Calculated properties

crystal & symmetry & theory & result \\
\hline
η-Sn$_4$Au & Ccce & PET-MAD-S 1.6 (machine-learned potential) & cell volume V (20 atoms) 511.7 Å³ \\
CrIn$_2$ScO$_6$ & R3 & HSE06 & conventional cell volume (hexagonal axes, Z = 3) 346.7 Å³ \\
TiIr2Al & Fm-3m & r2SCAN & volume of the unit cell 228.5 Å³; number of formula units Z 4 \\
In$_4$NPAs$_2$ & P3m1 & PBEsol & unit cell volume 192.0 Å³; number of formula units Z 1; volume per atom 24.00 Å³ \\
luzonite-type Ga$_3$AlAs$_4$ & - & MACE-MPA-0 (machine-learned potential) & unit cell volume 188.8 Å³; number of formula units Z 1; volume per atom 23.60 Å³ \\
Ni4B3 & C2/c & PBEsol & unit cell volume 233.1 Å³; number of formula units Z 4; volume per atom 8.323 Å³ \\
ScAlPAs & Cm & HSE06 & unit-cell volume (Z = 4) 389.7 Å³ \\
GaV$_4$MgC$_2$ & P$\bar{6}$m2 & r2SCAN & volume of the unit cell (8 atoms) 99.90 Å³ \\
ZnHf & Pm$\bar{3}$m & PET-OMat-S (machine-learned potential) & volume of the conventional unit cell 35.97 Å³; number of formula units Z 1 \\
Bi$_2$GeTe$_4$ & R$\bar{3}$m & optB86b-vdW & volume of the conventional unit cell (hexagonal axes, 21 atoms) 680.2 Å³ \\
In$_2$CaS$_4$ & Cccm & r2SCAN & volume of the conventional unit cell (Z = 4) 685.4 Å³ \\
Si$_2$CSn & Fmm2 & LAK & cell volume (16 atoms) 305.7 Å³; volume per atom 19.10 Å³ \\
Si & - & WC & unit-cell volume 160.8 Å³; number of atoms in the cell 8 \\
Ca3La3Al2GaSi3 & C2 & HSE06 & volume of the unit cell 637.3 Å³; number of formula units Z 2 \\
Zn$_2$SrSi$_2$ & I4/mmm & r2SCAN & cell volume V (10 atoms) 190.1 Å³; volume per atom 19.01 Å³ \\
Os$_6$YLuB$_4$ & P6/mmm & r2SCAN & conventional cell volume (Z = 1) 158.5 Å³; volume per atom 13.21 Å³ \\